Calculated properties

Zr4NiN2 (001) (space group Cmcm), top layer ZrNi, then Zr and, on the other side, top layer Zr, then N
functional: r2SCAN meta-GGA
avg. surface energy γs: 2.30 J m⁻²
azimuthally averaged mean surface stress (tensile > 0): 2.4 N/m

Na3Sr3GaP4 (space group P6_3mc)
functional: r2SCAN and r2SCAN+rVV10
remark: signs depend on the cell's orientation
r33 (ionic): -0.85 pm/V
r13 (ionic): 0.69 pm/V
r51 (ionic): 0.54 pm/V

Ca4InGa2 (space group R-3m)
functional: r2SCAN meta-GGA
average QTAIM atomic volume of Ca: 17.1 Å^3
average QTAIM atomic volume of In: 36.0 Å^3
average QTAIM atomic volume of Ga: 48.4 Å^3

LiBa2GaS4 (space group P2_1/m), negative charge carriers (e⁻)
functional: r2SCAN + SOC
Seebeck coefficient α for a doping density of 1e+18/cm³ at 600 K: -498 μV K⁻¹
Seebeck coefficient α for a doping density of 1e+19/cm³ at 600 K: -302 μV K⁻¹
Seebeck coefficient α for a doping density of 1e+20/cm³ at 600 K: -128 μV K⁻¹

platinum silicide (space group P6_3/mmc)
functional: r2SCAN meta-GGA
width of the hyperbolic region: 0.00 eV
mean interband ε″ (800–2500 nm): 12

Mg2Ag2Zn3 (space group C2/m)
functional: r2SCAN meta-GGA
ε1 at 633 nm: -16
imaginary permittivity ε″ at 633 nm: 17

In6IrCl10 (space group P-1)
functional: r2SCAN+rVV10
per-atom electron population of the occupied In(5s) states: 1.1
centre of gravity of the occupied In 5s states with respect to the Fermi energy: -4.66 eV
per-atom electron population of the occupied In(5p) states: 1.4
per-atom electron population of the occupied Ir(5d) states: 8.2
centre of gravity of the occupied Ir 5d states with respect to the Fermi energy: -1.66 eV
per-atom electron population of the occupied Cl(3p) states: 5.4

InSbSe2 (space group C2/m)
functional: PET-MAD-S 1.6 (machine-learned potential)
volume: 30.5 Å3/atom

HfZr2Ni4Bi2Sb2 (space group I-42m)
functional: r2SCAN meta-GGA
stiffness coefficient c11: 209 GPa
stiffness coefficient c12: 65.8 GPa
stiffness coefficient c13: 63.3 GPa
stiffness coefficient c33: 200 GPa
stiffness coefficient c44: 56.7 GPa
stiffness coefficient c66: 64.9 GPa

EuGa (space group C2/m)
functional: r2SCAN meta-GGA
width of the hyperbolic region: 0.00 eV
mean interband ε″ (800–2500 nm): 33

LaPt2Ag2 (space group I4/mmm)
functional: r2SCAN meta-GGA
per-atom electron population of the occupied La(5d) states: 1.9
centre of gravity of the occupied La 5d states with respect to the Fermi energy: -3.14 eV
per-atom electron population of the occupied La(4f) states: 0.2
centre of gravity of the occupied La 4f states with respect to the Fermi energy: -2.36 eV
per-atom electron population of the occupied Pt(5d) states: 9.1
centre of gravity of the occupied Pt 5d states with respect to the Fermi energy: -2.90 eV

cubic double perovskite Sr2MgTeO6 (space group Fm-3m), negative charge carriers (e⁻)
functional: r2SCAN + SOC
Seebeck coefficient α for a doping density of 1e+18/cm³ at 900 K: -520 μV K⁻¹
Seebeck coefficient α for a doping density of 1e+19/cm³ at 900 K: -324 μV K⁻¹
Seebeck coefficient α for a doping density of 1e+20/cm³ at 900 K: -146 μV K⁻¹

Mo2SSe2Te (space group Cm), isolated sheet, 2-layer slab
functional: r2SCAN+D3(BJ)
cleaving energy: 0.44 J m⁻²

CaCrO3 (space group P-1)
functional: r2SCAN+U
first-neighbor distance r(Cr–O): 1.85 Å
first-neighbor distance r(Ca–O): 2.25 Å

Y6PtSe5 (space group C2/m)
functional: r2SCAN meta-GGA
resistivity × MFP, worst axis: 78.5 ×10⁻¹⁶ Ω m²

amorphous As48S52
functional: r2SCAN+D3
remark: a learned potential made the glass
E_form: -0.044 eV per atom

CaCoIrB2 (space group I-4m2), Mössbauer signal from 193Ir nuclei
functional: r2SCAN meta-GGA
Ir Mössbauer isomer shift with respect to iridium metal: 1.28 mm/s

FeB2O4 (space group P-1)
functional: r2SCAN+U shifted to the HSE06 gap
direct absorption edge (α = 1 μm⁻¹): 4.01 eV
computed blueshift of the absorption onset from the bandgap: 0.02 eV
direct absorption edge (α = 10 μm⁻¹): 6.23 eV
direct optical absorption coefficient α at λ = 589 nm: 0.00 per μm
theoretical maximum power conversion efficiency of a 0.5 μm thick solar cell from direct absorption: 0.0 %

K3Bi3SnO8 (space group R-3m)
functional: r2SCAN shifted to the HSE06 gap
ordinary refractive index at 589 nm: 2.28
refractive index at 589 nm for light polarized along c: 2.05

AlTiV2O6 (space group R3)
functional: HSE06 hybrid DFT
computed min. direct gap: 1.40 eV

YNi4Al8 (space group I4/mmm)
functional: r2SCAN meta-GGA
small-sphere absorption in water over the 400–700 nm range: 13 μm²/μm³
small-sphere absorption in water over the 700–1350 nm range: 5.6 μm²/μm³

TaTiCoIn (space group P4mm), cell parameters taken from HfTiCoIn
functional: DFT (PBEsol)
nearest-neighbor distance averaged over all atoms: 2.696 Å
mean distance d_avg of the 13 nearest atoms from the Ta site: 2.915 Å

Ti2PtCu (space group I4/mmm)
functional: r2SCAN meta-GGA
magnetic moment: 0.00 Bohr magnetons per atom

silicon (space group C2/m), for T = 600 K
functional: r2SCAN meta-GGA
lattice contribution to the thermal conductivity: 27 W m⁻¹ K⁻¹
lattice contribution to thermal conductivity in the isotopically pure limit: 28 W m⁻¹ K⁻¹
lattice thermal conductivity at a crystallite size of 100 nm: 13 W m⁻¹ K⁻¹
lattice thermal diffusivity: 15 mm²/s
volumetric specific heat at constant volume: 1.86 MJ/(m³ K)
specific-heat-weighted anharmonic phonon linewidth in percent of frequency: 0.83